Simulation summary

1. Al1 Ge3 K1 O8 (Cm): r²SCAN shifted to the HSE06 gap long-wavelength refractive index 1.80, high-frequency dielectric constant 3.25, RI at 589 nm 1.82, optical birefringence (λ → ∞) 0.054, double refraction for 589 nm light 0.055, Abbe coefficient 61
2. ordered Hf$_{2.5}$Zr$_{0.5}$Ru$_2$ (P4/mmm): DFT-r2SCAN average Hf Bader charge 1.26 e, average Zr Bader charge 0.29 e, average Ru Bader charge -1.63 e
3. Cu1 Mg2 Pt1 (I$\bar{4}$m2): DFT-r2SCAN real dielectric function ε$_1$(633 nm) -10, imaginary part of the relative permittivity at 633 nm 8.7
4. Cl1 Ho1 O3 Se1 (Pnma): DFT-r2SCAN formation energy -2.25 eV atom⁻¹
5. In2 S4 Sr1 (Fddd), indium-on-sulfur antisite, 32h site at (0.02, -0.0, 0.66): DD-RSH-CAM (remark: further charges may be stable) (−1/−3) defect level above the top of the valence band 3.67 eV, (−1/−3) defect level below the bottom of the conduction band 0.16 eV
6. Ca1 Mg1 Te2 (Cmcm): DFT-PBEsol frequency of the lowest Γ-point optical mode (negative values denote imaginary frequencies) 14.48 1/cm, average ε$_∞$ 7.022, directionally averaged long-wavelength refractive index 2.650
7. Ag1 As2 In3 Se2 (P$\bar{4}$m2): DFT (LDA) computed band gap 0.00 eV
8. NbMoCo2 (Cmmm): LAK V/N 13.8 Å³ per atom